formula  symmetry  method  result
TiPH  No. 216  MACE-MPA-0 (machine-learned potential)  unit cell volume 168.8 Å³; number of formula units Z 4
ThPt2  Fd-3m  PBEsol  volume of the conventional unit cell (24 atoms) 462.7 Å³
KZr₃₀Ge₆Si₂N₁₀Te₄  No. 10  r2SCAN  volume of the conventional unit cell 1014 Å³; number of atoms in the cell 53
Sr₅Zn₂  No. 15  PET-OMat-S (machine-learned potential)  unit cell volume (Z = 4) 1171 Å³
C10H6Cl2N2O4  P-1  r2SCAN+D4  conventional cell volume (24 atoms) 277.8 Å³; volume per atom 11.58 Å³
Sc4S3Cl2  R-3m  r2SCAN  cell volume (hexagonal axes) 534.6 Å³; number of formula units Z 3
VWMoPd  No. 107  r2SCAN  unit cell volume 478.4 Å³; number of atoms in the cell 32
Pt₈ZnCd₅Al₂  No. 38  HSE06  unit cell volume 513.8 Å³; number of formula units Z 2; volume per atom 16.06 Å³
Sb₄Se₃  No. 166  r2SCAN+D4  volume of the conventional unit cell (hexagonal axes, 42 atoms) 1205 Å³; volume per atom 28.70 Å³
Pt₂Au  No. 15  EAM (force field)  cell volume (Z = 4) 187.0 Å³
chalcostibite copper antimony disulphide  -  PBEsol  unit cell volume (16 atoms) 320.0 Å³
LiGeBiSe3  Pm  PET-MAD-S 1.6 (machine-learned potential)  unit cell volume (Z = 2) 292.2 Å³; volume per atom 24.35 Å³
HfSi2N4  I-42d  PBE  unit cell volume 297.7 Å³; number of atoms in the cell 28
Mg₅PdIn  No. 123  PET-OMat-S (machine-learned potential)  unit cell volume 151.8 Å³; number of formula units Z 1
Hf₃Pd₄Si₄  No. 71  PET-OMat-S (machine-learned potential)  volume of the unit cell (Z = 2) 354.4 Å³; volume per atom 16.11 Å³
TlGa3(BO3)4  P2/c  r2SCAN+rVV10  conventional cell volume 368.0 Å³; number of atoms in the cell 40
TaRhCu₄  No. 216  PBEsol  conventional cell volume 298.2 Å³; number of formula units Z 4
FeF₆  No. 148  r2SCAN+U  unit cell volume (hexagonal axes) 276.6 Å³; number of atoms in the cell 21
Ca6Si2NF  Fm-3m  LDA  unit cell volume (40 atoms) 807.3 Å³
Ba₃Pd₂Bi₇  No. 65  r2SCAN+rVV10  unit cell volume 757.9 Å³; number of atoms in the cell 24
TiMo₅Pt₂  No. 115  PET-OMat-S (machine-learned potential)  volume of the unit cell (8 atoms) 125.5 Å³
Mn₅PtGa₃  No. 12  r2SCAN  unit-cell volume 524.2 Å³; number of atoms in the cell 36; volume per atom 14.56 Å³
Sn₁₃Si₃  No. 156  PBEsol  unit-cell volume 508.7 Å³; number of formula units Z 1
Fr₂PuO₂Br₄  No. 14  r2SCAN+U  unit cell volume 644.4 Å³; number of atoms in the cell 18